- LiB6C (space group Amm2), holes: r2SCAN with spin–orbit coupling maximum power factor per unit relaxation time (PF/τ) for Seebeck magnitudes ≥ 100 μV/K at 300 K 11 ×10¹⁰ W/(m K² s)
- ZrV2Te6 (space group C2/m), nanosheet, 1 ML: r2SCAN meta-GGA (remark: doubtful: the cells may differ in a second way, such as a distortion that only some of them made, so their differences needn't come from the stated change) density of states N(E) averaged over approximately EF ± 0.2 eV 0.466 states/eV per atom, near-EF spin polarization 56.73 %, maximum local spin moment 1.782 μ_B
- Ba2SrTeO6 (space group R-3), at 300 K: r2SCAN meta-GGA a-axis lattice thermal conductivity 0.86 W/(m·K), lattice thermal conductivity along [010] 0.86 W/(m·K), lattice thermal conductivity along the c axis 0.89 W/(m·K)
- CaRu2Ga3 (space group Cmcm): r2SCAN meta-GGA ε1 at 633 nm -5.9, ε2 at 633 nm 11
- PtAlRhO6 (space group P-31c): r2SCAN meta-GGA maximum ρλ over the transport axes 44.6 ×10⁻¹⁶ Ω m², spin polarisation of the current -100 %
- Ca2SnSbO6 (space group P21/m), 121Sb nuclear gamma resonance (NGR) spectrum: r2SCAN meta-GGA isomer shift (IS) at the Sb site relative to InSb -1.87 mm/s, quadrupole coupling eQV_zz at the Sb site 0.85 mm/s, Vzz(Sb) -1.93 ×10²¹ V/m², asymmetry parameter of the electric field gradient at Sb 0.81
- GdBi2O4I (space group P4/mmm), calculated at 300 K: r2SCAN meta-GGA cubic anharmonic force as a percentage of the harmonic force at classical thermal displacements 16, % of heat-carrying phonon scattering from 4ph processes 14, tunnelling contribution as a percentage of thermal conductivity 4
- C22F14 (space group P21/c), -1% biaxial strain in the (010) plane: r2SCAN+D3(BJ) mh* (harmonic average over directions) 2.157 m_0
- CoV2S6 (space group C2/m): r2SCAN+rVV10 rms vibrational amplitude of cobalt along a single axis at T = 0 K 0.046 Å, rms vibrational amplitude of vanadium along a single axis at T = 0 K 0.040 Å, rms vibrational amplitude of sulfur along a single axis at T = 0 K 0.049 Å
- Li2CdO2 (space group P-3m1), (10-12) surface plane: r2SCAN meta-GGA surface energy γ 0.86 J/m^2
- Mn13Al4Sb2Si2O28 (space group C2/m): HSE06 hybrid DFT ε∞ 3.50, real part of the refractive index 1.87, birefringence Δn 0.039, optical reflectivity at photon energies below Eg 0.092, electronic contribution to the polarizability 61.9 Å³ per formula unit; vs observed: refractive index = 1.95 (katoptrite, single crystal, at 589 nm, greatest principal value)
- BaSnO2 (space group Pmmn): SevenNet-0 (machine-learned potential) formation energy per atom -2.00 eV per atom
- V2NiPd6 (space group Fmmm): r2SCAN meta-GGA mean Bader atomic volume of vanadium 9.7 Å³, mean Bader atomic volume of nickel 11.4 Å³, mean Bader atomic volume of palladium 16.0 Å³
- CeAgSb2 (space group P4/nmm): r2SCAN+rVV10 maximum ρλ over the transport axes 141 ×10⁻¹⁶ Ω m²
- TiSe5 (space group Cmcm), hole carriers: r2SCAN with spin–orbit coupling (remark: The undoped crystal's own electrons and holes change the coefficient by 10 μV/K or more up to 10¹⁹ per cm³ at 300 K, up to 10¹⁹ at 600 K and up to 10²⁰ at 900 K, and the second set's often at heavier doping and lower temperature too. Those values, of which some even have their sign reversed, hang on the gap, and on giving electrons and holes the same relaxation time. r2SCAN usually makes a gap too narrow) maximum PF/τ at 300 K 11 ×10¹⁰ W/(m K² s), maximum PF/τ at 600 K 16 ×10¹⁰ W/(m K² s), maximum PF/τ at 900 K 33 ×10¹⁰ W/(m K² s)
- MgHN (space group Ama2): HSE06 hybrid DFT lattice constant a 5.530 Å, lattice parameter b 4.566 Å, unit-cell parameter c 4.529 Å, crystal density 2.284 g/cm3, nearest-neighbor distance averaged over all atoms 1.394 Å, average distance from Mg to its 4 nearest neighbors 2.126 Å
- Pm-3m TlBr(110) on P63/mmc MoTe2(0001): r2SCAN+rVV10 with HSE06 band edges valence band offset Ev(TlBr) − Ev(MoTe2) -0.580 eV, conduction band offset Ec(TlBr) − Ec(MoTe2) 0.0622 eV
- Co2Ni9Pd (space group P4/mmm): r2SCAN meta-GGA μ_Co 2.08 μ_B, μ_Pd 0.24 μ_B
- Ca3Y2C10 (space group C2/m): r2SCAN, for the best-conducting or the mean polarisation lowest plasmon resonance energy (max-conductivity or avg. polarization) 2.08 eV
- ordered AlAs0.8Sb0.2 (space group I-4m2): MS1 formation energy per atom -0.52 eV per atom
- C12H30N4O4 (space group P-1): r2SCAN+rVV10 hole effective mass at 7° from [101] 8.5 m_0, effective mass of holes at 10° to the ac-plane normal 20 m_0
- natrotantite (Na2Ta4O11): r2SCAN meta-GGA density of states effective mass for electrons 6.6 m_0, effective density of states for electrons at T = 300 K 4.3e+20 cm⁻³, energy separation between the two lowest conduction bands 0.00 eV, effective hole mass 3.8 m_0, hole density-of-states effective mass 5.8 m_0, effective DOS Nv (T = 300 K) 3.5e+20 cm⁻³
- Mg2NiIr (space group Fm-3m): r2SCAN meta-GGA occupation n_3d per Ni atom 9.0, centre of gravity of the occupied Ni 3d states with respect to the Fermi energy -1.34 eV, occupation n_5d per Ir atom 8.7, centre of gravity of the occupied Ir 5d states with respect to the Fermi energy -2.13 eV
- neodymium orthoborate (space group P-1): GW (G0W0 from r2SCAN) (remark: 4f levels left out) calculated band gap Eg 7.89 eV
- Ca2GaIrO6 (space group P21/c): r2SCAN meta-GGA (remark: without LO-TO splitting) highest optical phonon frequency at Γ 755 1/cm
- La2YIn (space group P4/mmm): r2SCAN meta-GGA maximum ρλ over the transport axes 18.6 ×10⁻¹⁶ Ω m²
- Sc2Co3Ga (space group P63/mmc), (0001) surface: RPBE (remark: on the second side of (0001), next to Co and Sc) dissociation barrier of adsorbed N2 (RPBE) 0.50 eV, dissociative chemisorption energy of N2 with fragments on neighbouring sites at the RPBE level -1.80 eV
- Ni5O8 (space group C2/m): HSE06 hybrid DFT largest magnitude of the magnetisation integrated over one Ni-centred atomic sphere 1.65 μ_B
- aluminum arsenide, beryllium dopant on an aluminum site complexed with a carbon dopant on an arsenic site: HSE06 hybrid DFT pairing energy (energy released on pairing) for Be_Al (q = -1) + C_As (q = -1) + h⁺ -> (Be_Al-C_As) (q = -1) -0.35 eV, pairing energy (energy released on pairing) for Be_Al (q = -1) + C_As (q = -1) -> (Be_Al-C_As) (q = -2) -0.79 eV
- plutonium(III) oxysulfide (space group P-3m1), under uniaxial strain of +2.4% in the [0001] direction: PBEsol+U+SOC maximum local spin moment 4.712 μ_B, maximum on-site orbital magnetic moment (absolute value) 3.556 μ_B
- bismuth selenite (space group P21/c): r2SCAN meta-GGA specific heat at constant volume at 298 K 0.343 J g⁻¹ K⁻¹
- CaRh2Bi2 (space group P21/m): r2SCAN meta-GGA Fermi-level density of states 0.60 per eV per atom